Calculations on ordered BaSe0.75S1.25 (P1, #1) with DFT-LDA yield a volume of the conventional unit cell of 343.5 Å³ and a number of atoms in the cell of 12.
With r²SCAN, we obtain for Al7P2As3Bi2 (R3m, #160) a volume of the conventional unit cell (hexagonal axes) of 1028 Å³ and a number of formula units Z of 3.
Calculations on MgCdZn2Se2S2 (Cm, #8) with r²SCAN yield a volume of the conventional unit cell (16 atoms) of 373.8 Å³.
Calculations on HfCuAl5 (P4/mmm, #123) with PET-OMat-S (machine-learned potential) yield a volume of the conventional unit cell of 117.6 Å³, a number of atoms in the cell of 7 and a volume per atom of 16.80 Å³.
With optB86b-vdW, we obtain for HfSiO4 (P4/nbm, #125) a volume of the conventional unit cell of 115.5 Å³ and a number of atoms in the cell of 12.
With PET-OMAD-S+D3(BJ) (machine-learned potential), we obtain for MgSiN2 (P3m1, #156) a volume of the conventional unit cell of 42.61 Å³ and a number of atoms in the cell of 4.
With r²SCAN+rVV10, we obtain for EuPb2P2 (P63/mmc) a volume of the conventional unit cell (Z = 2) of 302.6 Å³.
Calculations on ZrTi2Pt (Ama2, #40) with r²SCAN yield a volume of the conventional unit cell (Z = 4) of 277.0 Å³ and a volume per atom of 17.31 Å³.
With HISS, we obtain for TaAsO (P21/c, #14) a volume of the conventional unit cell (Z = 4) of 182.4 Å³ and a volume per atom of 15.20 Å³.
Calculations on AsSeBr (P21/m, #11) with rVV10 yield a volume of the conventional unit cell (Z = 2) of 163.5 Å³ and a volume per atom of 27.24 Å³.
With EAM (force field), we obtain for Zr5Ni2Pt (P-4m2, #115) a volume of the conventional unit cell of 151.1 Å³ and a number of formula units Z of 1.
Calculations on Ba2GaTaO6 (Fm-3m, #225) with GGA-PBEsol yield a volume of the conventional unit cell of 518.5 Å³ and a number of formula units Z of 4.
Calculations on InSb (Cmcm, #63) with SevenNet-0 (machine-learned potential) (remark: doubtful) yield a volume of the conventional unit cell (24 atoms) of 720.1 Å³ and a volume per atom of 30.00 Å³.
Calculations on TlBaOBr (C2/m, #12) with rev-vdW-DF2 yield a volume of the conventional unit cell of 500.5 Å³ and a number of atoms in the cell of 16.
Calculations on spinel ZnCo2O4 with BEEF-vdW yield a volume of the conventional unit cell of 551.0 Å³ and a number of formula units Z of 8.
With MACE-MPA-0 (machine-learned potential), we obtain for Ta4VN5 (P-6m2, #187) a volume of the conventional unit cell (Z = 1) of 105.3 Å³.
With GGA-PBEsol, we obtain for TaPt2 (I4/mmm, #139) a volume of the conventional unit cell of 95.54 Å³ and a number of formula units Z of 2.
With MS2, we obtain for layered perovskite Sr2RuO4 (I4/mmm) a volume of the conventional unit cell (Z = 2) of 191.7 Å³.
With HSE, we obtain for pyrite-type RuO2 a volume of the conventional unit cell (Z = 4) of 110.8 Å³ and a volume per atom of 9.232 Å³.
Calculations on Ni4Au2CuAg2 (C2/m, #12) with MACE-MPA-0 (machine-learned potential) yield a volume of the conventional unit cell (18 atoms) of 256.3 Å³.
With PET-OMat-S (machine-learned potential), we obtain for Au2Ag4In3Sn (Amm2, #38) a volume of the conventional unit cell of 419.0 Å³, a number of atoms in the cell of 20 and a volume per atom of 20.95 Å³.
Calculations on WV2 (Fd-3m, #227) with r²SCAN+rVV10 yield a volume of the conventional unit cell (Z = 8) of 334.7 Å³.
With optB86b-vdW, we obtain for MgRhCuGa (Pmmm, #47) a volume of the conventional unit cell of 56.17 Å³, a number of formula units Z of 1 and a volume per atom of 14.04 Å³.
With PET-MAD-S 1.6 (machine-learned potential), we obtain for InYAl2N4 (Pmm2, #25) a volume of the conventional unit cell of 101.9 Å³, a number of formula units Z of 1 and a volume per atom of 12.74 Å³.
With HISS, we obtain for ZrTa7 (P4/mmm, #123) a volume of the conventional unit cell (Z = 1) of 149.6 Å³.
With vdW-DF3-opt1, we obtain for Na2LiP (P63/mmc, #194) a volume of the conventional unit cell of 158.3 Å³ and a number of formula units Z of 2.
Calculations on Nb4NiGe (P4/mcc) with r²SCAN yield a volume of the conventional unit cell of 196.0 Å³ and a number of formula units Z of 2.
Calculations on TaNb2MoCo8 (P3m1, #156) with GGA-PBEsol yield a volume of the conventional unit cell (12 atoms) of 144.9 Å³ and a volume per atom of 12.07 Å³.
Calculations on Pd5Au2Cu (I4/mmm, #139) with GGA-PBEsol yield a volume of the conventional unit cell (16 atoms) of 236.8 Å³.
With PET-OMat-S (machine-learned potential), we obtain for AuNi3Sn3 (Cm, #8) a volume of the conventional unit cell (Z = 2) of 247.2 Å³.
Calculations on SrB2S4 (R-3, #148) with PET-MAD-S 1.6 (machine-learned potential) yield a volume of the conventional unit cell (hexagonal axes) of 1434 Å³ and a number of formula units Z of 9.
With PET-MAD-S 1.6 (machine-learned potential), we obtain for In2Ga3As5 (I-4m2, #119) a volume of the conventional unit cell of 500.2 Å³ and a number of formula units Z of 2.